Calculated properties

Task: estimate the r²SCAN+U result for MnNbF6 (P-1).
Answer: unit-cell volume 118.9 Å³ and number of atoms in the cell 8

Q: What does GGA-PBE give for Au1 Ga1 Ge1 Se2 Te2 (C2, no. 5)?
A: The volume of the conventional unit cell (Z = 2) is 406.3 Å³.

Task: estimate the GGA-PBEsol result for Hf2 Re1 Rh1 (Fm3̄m, no. 225).
Answer: unit cell volume 270.2 Å³, number of formula units Z 4 and volume per atom 16.89 Å³

Task: estimate the WC result for Ag2 Cl6 K1 Sb1 (R3, no. 146).
Answer: cell volume (hexagonal axes, 30 atoms) 878.0 Å³

Q: What does SevenNet-l3i5 (machine-learned potential) give for La1 Pt1 Rh1 Si2 (P4/nmm, no. 129)?
A: The cell volume V (Z = 2) is 180.3 Å³.

Task: estimate the PET-OMat-S (machine-learned potential) result for Co2 Mo1 Ta2 V1 (C2/m, no. 12).
Answer: unit cell volume (Z = 2) 172.5 Å³ and volume per atom 14.38 Å³

Task: estimate the r2SCAN meta-GGA result for Al9 Ir2 (P2₁/c, no. 14).
Answer: unit cell volume (Z = 2) 354.6 Å³

Task: estimate the r2SCAN meta-GGA result for Au1 Ir1 Mg2 (Fm3̄m, no. 225).
Answer: cell volume V (Z = 4) 252.8 Å³

Q: What does r2SCAN meta-GGA give for B2 O12 Rb3 Ta3 (P6̄2m, no. 189)?
A: The unit cell volume is 267.6 Å³, the number of formula units Z is 1 and the volume per atom is 13.38 Å³.

Task: estimate the GGA-PBEsol result for Hg1 Pd10 Zn1 (C2/m, no. 12).
Answer: volume of the unit cell 355.5 Å³ and number of formula units Z 2

Task: estimate the r2SCAN meta-GGA result for As2 Ga2 In1 P1 (I4̄m2, no. 119).
Answer: unit cell volume (Z = 2) 283.9 Å³ and volume per atom 23.66 Å³

Q: What does r2SCAN meta-GGA give for Ac1 Ge1 Ni2 (R3̄m, no. 166)?
A: The unit cell volume (hexagonal axes) is 229.2 Å³ and the number of formula units Z is 3.